Calculated properties

Within r²SCAN, YScGe2O7 (C2, #5) (for T = 300 K) is found to have a frequency below which heat is carried in 100 nm grains (50%) of 91 cm-1 and a frequency below which heat is carried in 100 nm grains (90%) of 349 cm-1. Within r²SCAN, Sr3LaRhO6 (R-3c, #167) (for T = 300 K) is found to have a frequency below which heat is carried in 100 nm grains (50%) of 77 cm-1 and a frequency below which heat is carried in 100 nm grains (90%) of 220 cm-1. Within r²SCAN+rVV10, ScHBrCl (P63mc) (at 600 K) is found to have a frequency below which heat is carried in 100 nm grains (50%) of 78 cm-1 and a frequency below which heat is carried in 100 nm grains (90%) of 163 cm-1. Within r²SCAN+rVV10, Y2Cl3 (C2/m) (at 300 K) is found to have a frequency below which heat is carried in 100 nm grains (50%) of 75 cm-1 and a frequency below which heat is carried in 100 nm grains (90%) of 133 cm-1. KMgP (P4/nmm, #129) (for T = 300 K) was studied in r²SCAN, where its frequency below which heat is carried in 100 nm grains (50%) equals 89 cm-1 and its frequency below which heat is carried in 100 nm grains (90%) equals 232 cm-1. Ba4AlSbO8 (Cmmm) (at 600 K) was studied in r²SCAN, where its frequency below which heat is carried in 100 nm grains (50%) equals 61 cm-1 and its frequency below which heat is carried in 100 nm grains (90%) equals 360 cm-1. CsCd4P3 (P4/mmm, #123) (for T = 300 K) was studied in r²SCAN+rVV10, where its frequency below which heat is carried in 100 nm grains (50%) equals 47 cm-1 and its frequency below which heat is carried in 100 nm grains (90%) equals 172 cm-1. BaMn2FeSi2O9 (C2, #5) (for T = 300 K) was studied in r²SCAN+U, where its frequency below which heat is carried in 100 nm grains (50%) equals 82 cm-1 and its frequency below which heat is carried in 100 nm grains (90%) equals 490 cm-1. Within r²SCAN, Mg3WN4 (Pmn21, #31) (for T = 300 K) is found to have a frequency below which heat is carried in 100 nm grains (50%) of 107 cm-1 and a frequency below which heat is carried in 100 nm grains (90%) of 276 cm-1. Within r²SCAN, GaCrV3Se8 (R3m, #160) (for T = 300 K) is found to have a frequency below which heat is carried in 100 nm grains (50%) of 54 cm-1 and a frequency below which heat is carried in 100 nm grains (90%) of 96 cm-1. magnesite (MgCO3) (R-3c) (at 600 K) was studied in r²SCAN, where its frequency below which heat is carried in 100 nm grains (50%) equals 168 cm-1 and its frequency below which heat is carried in 100 nm grains (90%) equals 292 cm-1. Na4B2O5 (C2/c, #15) (for T = 300 K) was studied in r²SCAN, where its frequency below which heat is carried in 100 nm grains (50%) equals 69 cm-1 and its frequency below which heat is carried in 100 nm grains (90%) equals 207 cm-1. Within r²SCAN, Na2ZnGeO4 (Pc, #7) (for T = 300 K) is found to have a frequency below which heat is carried in 100 nm grains (50%) of 66 cm-1 and a frequency below which heat is carried in 100 nm grains (90%) of 177 cm-1. Zn2Si2AsP3 (C2, #5) (for T = 600 K) was studied in r²SCAN, where its frequency below which heat is carried in 100 nm grains (50%) equals 70 cm-1 and its frequency below which heat is carried in 100 nm grains (90%) equals 177 cm-1. Within r²SCAN, NbO2 (C2/m, #12) (for T = 300 K) is found to have a frequency below which heat is carried in 100 nm grains (50%) of 104 cm-1 and a frequency below which heat is carried in 100 nm grains (90%) of 271 cm-1. Sn3W(PO4)6 (R3) (at 300 K) was studied in r²SCAN, where its frequency below which heat is carried in 100 nm grains (50%) equals 66 cm-1. Within r²SCAN+U, CuFeAlO4 (P4122, #91) (for T = 600 K) is found to have a frequency below which heat is carried in 100 nm grains (50%) of 62 cm-1 and a frequency below which heat is carried in 100 nm grains (90%) of 300 cm-1. Within r²SCAN, 27R-SiC (for T = 600 K) is found to have a frequency below which heat is carried in 100 nm grains (50%) of 293 cm-1 and a frequency below which heat is carried in 100 nm grains (90%) of 472 cm-1. LiCdBO3 (P-1, #2) (for T = 300 K) was studied in r²SCAN, where its frequency below which heat is carried in 100 nm grains (50%) equals 59 cm-1 and its frequency below which heat is carried in 100 nm grains (90%) equals 236 cm-1. Ba2AlTaO6 (R-3m, #166) (for T = 300 K) was studied in r²SCAN, where its frequency below which heat is carried in 100 nm grains (50%) equals 69 cm-1 and its frequency below which heat is carried in 100 nm grains (90%) equals 298 cm-1. UMoO5 (Pcca, #54) (for T = 300 K) was studied in r²SCAN+U, where its frequency below which heat is carried in 100 nm grains (50%) equals 87 cm-1 and its frequency below which heat is carried in 100 nm grains (90%) equals 326 cm-1. BaY2CuO5 (Pnma, #62) (for T = 600 K) was studied in r²SCAN, where its frequency below which heat is carried in 100 nm grains (50%) equals 62 cm-1 and its frequency below which heat is carried in 100 nm grains (90%) equals 255 cm-1. Ca2PtO4 (Cmmm) (at 600 K) was studied in r²SCAN, where its frequency below which heat is carried in 100 nm grains (50%) equals 124 cm-1 and its frequency below which heat is carried in 100 nm grains (90%) equals 254 cm-1. Zn3MoN4 (Pmn21) (at 300 K) was studied in r²SCAN, where its frequency below which heat is carried in 100 nm grains (50%) equals 94 cm-1 and its frequency below which heat is carried in 100 nm grains (90%) equals 189 cm-1.